First-principles data

* monoclinic YWO₄Br (C2/m): r2SCAN unit cell volume 501.2 Å³, number of atoms in the cell 28, volume per atom 17.90 Å³
* Nb2TiSiC4 (P3m1): HSE06 unit cell volume (8 atoms) 102.5 Å³
* scheelite SrWO4 (I41/a): HSE06 unit cell volume 355.4 Å³, number of atoms in the cell 24
* CsNa2YBi2 (P-4): r2SCAN unit cell volume 947.8 Å³, number of formula units Z 4
* rhombohedral As₂Te₂Se (R3̄m): HSE06+D3 unit cell volume (hexagonal axes, 15 atoms) 369.9 Å³
* orthorhombic KTe₂ (Pmma): r²SCAN+rVV10 unit cell volume 909.6 Å³, number of atoms in the cell 24
* cubic Co₇NiSi₁₆ (Fm3̄m): r2SCAN unit cell volume (96 atoms) 1204 Å³
* TaNb2N3 (P-6m2): r2SCAN unit cell volume (Z = 1) 65.09 Å³, volume per atom 10.85 Å³
* GaSb (Fm-3m): PBEsol unit cell volume (Z = 4) 184.8 Å³
* Sc3Te4 (I4/mmm): r2SCAN unit cell volume (Z = 2) 397.0 Å³
* Ir2B3 (P63/mmc): r²SCAN+D3(BJ)-ATM unit cell volume (Z = 2) 101.0 Å³
* cubic GdPt₅ (F4̄3m): r2SCAN unit cell volume 420.2 Å³, number of formula units Z 4
* hexagonal W₂SSe₃ (P6̄m2): LDA unit cell volume 227.1 Å³, number of formula units Z 2
* TaVC2 (R-3m): r²SCAN+rVV10 unit cell volume (hexagonal axes, 12 atoms) 120.6 Å³, volume per atom 10.05 Å³
* ZnTe (P63mc): PET-OMat-S (machine-learned potential) unit cell volume (Z = 10) 590.8 Å³, volume per atom 29.54 Å³
* orthorhombic Hf₂SnGeO₈ (Cmm2): PET-OMat-S (machine-learned potential) unit cell volume (24 atoms) 286.4 Å³, volume per atom 11.93 Å³